La3Rh7Zn2 (R-3m) was studied in r2SCAN, where its interband imaginary permittivity ε″ at 3 eV equals 16 and its interband imaginary permittivity ε″ at 5 eV equals 7.9.
Within rev-vdW-DF2, the Y6SiTe3S2 (010) surface (C2/m) (t_film = 12.2 Å) is found to have a calculated Eg of 0.00 eV.
YRh2Zn3 (P6/mmm) was studied in PBEsol, where its resistivity ρ at 300 K equals 17.3 μΩ cm.
Y2Ni2Cu3 (C2/m) was studied in r2SCAN, where its hyperbolic spectral bandwidth Δ(ħω) equals 0.00 eV and its average interband ε₂ between 800 and 2500 nm equals 42.